Computed values

[DFT-HSE06] Ga2O3 (Cmc21): calculated minimum direct energy gap = 4.40 eV; vs experiment: Ga2O3 (β, C2/m): smallest direct gap = 4.9 eV (ARPES)
[DFT-r2SCAN] Rh1 Sc2 (No. 140): density ρ = 5.34 g/cm^3
[PET-OMAD-S (machine-learned potential)] C1 Ge3 Si6 (No. 160), ε_biax = -1% in the (0001) plane: mean atomic volume = 18 Å3/atom
[MACE-MPA-0 (machine-learned potential)] Ag2 Cl6 In1 Na1 (No. 146), ε_biax = -3% in the (0001) plane: mean atomic volume = 25 Å3/atom
[r²SCAN+rVV10] Ba2MgSe3 (Pnma): elastic constant C11 = 62.5 GPa, elastic constant C12 = 30.8 GPa, elastic constant C13 = 26.9 GPa, elastic constant C22 = 76.1 GPa, elastic constant C23 = 24.9 GPa, elastic constant C33 = 69.6 GPa
[r²SCAN+rVV10] Ca1 P2 Pb2 (No. 194): mean Bader atomic volume of calcium = 13.8 Å3, mean Bader atomic volume of lead = 37.2 Å3, mean Bader atomic volume of phosphorus = 29.8 Å3
[DFT (LDA)] Ag1 Al7 (No. 166), neutral Al interstitial (Alᵢ), 32-atom host supercell: density of states N(E) averaged over approximately EF ± 0.4 eV = 0.330 states/eV per atom
[derived from DFT (r²SCAN)] Cd2PtO4 (Pbam): energy gap Eg of the r²SCAN calculation used as input to G₀W₀ = 1.01 eV
[DFT-r2SCAN] Nb1 P1 Ti1 (No. 62): K0 = 193 GPa
[DFT-r2SCAN] B3 Mn5 (No. 140): net magnetic moment μ = 1.1 μB per atom
[r²SCAN shifted to the HSE06 gap + spin-orbit coupling] Bi2 Cu1 O6 Ta1 (No. 14): static refractive index n(0) = 2.47, ε∞ = 6.09, RI at 589 nm = 2.65, static electronic birefringence = 0.104, double refraction for 589 nm light = 0.149, direct-transition absorption onset at α = 1 × 10⁴ cm⁻¹ = 2.54 eV
[DFT-r2SCAN] ordered Ba₀.₅Ca₀.₅Cu (No. 38): R at λ = 450 nm = 44 %, R at λ = 550 nm = 59 %, R at λ = 633 nm = 65 %, R at λ = 650 nm = 66 %
[MACE-MPA-0 (machine-learned potential)] Au3 Bi2 Cd5 Pd8 (No. 8): K0 = 97 GPa
[DFT-PBEsol] As1 Co2 La1 N1(1 0 0) (No. 63), 3.7 Å thin film: net magnetic moment μ = 0.1 μB per atom
[DFT-r2SCAN] BaAg7F12 (Im-3): fluorine site moment = 0.10 μ_B
[DFT-r2SCAN] Ag1 Ca3 Rh2 (No. 123) (remark: metallic, and in good metals electrons carry most of the heat): Pugh's ratio B/G = 2.23, speed of sound (longitudinal) = 4.09 km s⁻¹, speed of sound (transverse waves) = 2.17 km s⁻¹, average sound velocity = 2.42 km s⁻¹, TD = 260 K, minimum lattice thermal conductivity κ_min = 0.61 W/mK
[DFT-PBEsol] Rb2WO2F4 (C2/m): lowest zone-center optical phonon frequency (negative if imaginary) = 48.94 cm-1, average high-frequency dielectric constant = 2.637, polarization-averaged long-wavelength refractive index = 1.624
[TASK] Au2 Ga1 Zr1 (No. 225): calculated E_gap = 0.0 eV
[r²SCAN+rVV10] Se4 Sn1 Y2 (No. 12): root mean square displacement (RMSD) of Y along the crystallographic a axis at 298 K = 0.128 angstrom, b-axis RMS displacement of Y at 298 K = 0.095 angstrom, u_rms,∥c(Y, 298 K) = 0.093 angstrom, root mean square displacement (RMSD) of Sn along the crystallographic a axis at 298 K = 0.148 angstrom, b-axis RMS displacement of Sn at 298 K = 0.137 angstrom, u_rms,∥c(Sn, 298 K) = 0.143 angstrom
[DFT-r2SCAN] VW4Mo4 (Fmmm): Fermi-level density of states g(EF) in the presence of SOC = 0.39 per eV per atom
[DFT-r2SCAN] Pd3BiTe (P2/m): DOS at EF = 0.58 per eV per atom
[r²SCAN with HSE06 band edges] Si (111) contacted by α-FeSi₂, with interfacial In (remark: this method failed its lab check): Schottky barrier Φn = 0.67 eV, Schottky barrier Φp = 0.45 eV
[r²SCAN+rVV10] CH₃CoNa₃O₇P₂ (No. 11): maximum local spin magnetic moment μ_spin within a sphere = 2.53 μ_B, avg. spin splitting (VBM − 1 eV to VBM) = 0.002 eV, avg. spin splitting (CBM to CBM + 1 eV) = 0.00 eV, relative energy of the lowest-lying non-altermagnetic spin structure (lowest altermagnet taken as zero) = 0.0 meV per magnetic atom
[DFT-r2SCAN] Ca2 Ga2 Ir1 (No. 12): mean atomic volume = 22 Å3/atom
[r²SCAN+rVV10] Li2PuAt6 (P-31m): energy above hull (E_hull) = 18 meV/atom, density ρ = 7.28 g/cm^3, DFT+SOC formation energy = -0.922 eV per atom
[DFT-r2SCAN] Ba2HoTaO6 (Fm-3m) (remark: 4f levels left out): bandgap pressure coefficient αP = 14.0 meV/GPa, calculated band-gap deformation potential dE_g/d ln V = -2.18 eV, calculated slope of the minimum direct gap vs. ln(V/V0) = -2.18 eV, bulk modulus = 156 GPa
[DFT-PBEsol] Am1 Bi1 (No. 166), Pb-on-Bi substitution (Pb_Bi), 1 of 14 replaced: lattice constant a = 4.491 angstrom, unit-cell parameter c = 11.12 angstrom, doped-site bond distance d_avg, averaged over the 6 nearest neighbours = 3.219 angstrom, atomic volume change ΔΩ/Ω0 = 0.041 %
[r²SCAN+rVV10] Cs2KUSe4 (P2/m): E(VB) − E(VB−1) in the spin channel of the valence-band maximum = 0.15 eV
[r²SCAN + spin-orbit coupling] Cu1 F6 Mg1 (No. 148): orbital moment μL of Cu for spins parallel to [1 −0.03 0.27] = 0.012 μ_B, orbital moment μL of Cu for spins parallel to [0.11 1 0.21] = 0.041 μ_B
[DFT-r2SCAN] Zr2FePdBi2 (I-42d): most intense Raman peak = 74 cm-1, percentage share of the strongest Raman line in the spectrum's area = 22, scattering efficiency of the most intense Raman band = 5500 ×10⁻⁹ per cm per sr, Raman efficiency (total) = 25000 ×10⁻⁹ per cm per sr, mean ε∞ = 20.61
[GW (G₀W₀@r²SCAN)] Bi1 F5 N2 (No. 71), +3% biaxial strain in (100), no Poisson relaxation: calculated minimum direct energy gap = 6.748 eV
[r²SCAN+rVV10 with HSE06 band edges] Mo0.5W0.5S2 on WSeS: Ec(Mo₀.₅W₀.₅S₂) - Ec(WSeS) = 0.00400 eV